Simulation summary

- Y2SiS (I4_1/amd, #141), Cl_S defect, 10% Cl: SOGGA11 electronic DOS in a window of about ±0.4 eV centered on the Fermi energy 0.212 states/eV per atom
- Ti3Sb (Pm-3n): r2SCAN+rVV10 electronic DOS in a window of about ±0.4 eV centered on the Fermi energy 1.403 states/eV per atom
- Li4ReWS6 (R-3, #148), 1 + 1 superlattice: OFR2 electronic DOS in a window of about ±0.4 eV centered on the Fermi energy 0.501 states/eV per atom
- Ti7WCu8 (Amm2), neutral Ti vacancy (site 2 of 5), 32-atom cell: LDA electronic DOS in a window of about ±0.4 eV centered on the Fermi energy 0.792 states/eV per atom